DFT results

MoZn₉ (#160); DFT-r2SCAN; unit cell volume (hexagonal axes): 856.2 Å³; number of formula units Z: 6; volume per atom: 14.27 Å³
kesterite-type CZTS; revPBE; unit cell volume (16 atoms): 336.0 Å³
Ba2Mn2Be2As2Te3 (I-4m2); r2SCAN+rVV10; unit-cell volume: 554.8 Å³; number of formula units Z: 2; volume per atom: 25.22 Å³
rhombohedral Ba₂BiTaO₆; MACE-MPA-0+D3(BJ) (machine-learned potential); unit cell volume (hexagonal axes): 481.2 Å³; number of formula units Z: 3; volume per atom: 16.04 Å³
LaScHfO₅ (#58); DFT-r2SCAN; unit cell volume (Z = 4): 404.2 Å³
MgAg3Ga3 (R-3); DFT-r2SCAN; cell volume V (hexagonal axes): 802.7 Å³; number of formula units Z: 6
Mo₃Al (#225); EAM (force field); unit cell volume (Z = 4): 260.1 Å³
Co₇Pd₆ (#166); DFT-r2SCAN; unit cell volume (hexagonal axes): 503.5 Å³; number of atoms in the cell: 39
rock-salt thulium arsenide (#225); PET-OMat-S (machine-learned potential); conventional cell volume: 189.9 Å³; number of atoms in the cell: 8; volume per atom: 23.74 Å³
Sc₃Os₂Tl (#123); DFT-r2SCAN; conventional cell volume (6 atoms): 111.3 Å³; volume per atom: 18.55 Å³
Li₂CaZrSe₄ (#5); DFT-r2SCAN; unit-cell volume: 720.6 Å³; number of atoms in the cell: 32; volume per atom: 22.52 Å³
Sc₃AuO₆ (#2); DFT-r2SCAN; conventional cell volume: 114.6 Å³; number of formula units Z: 1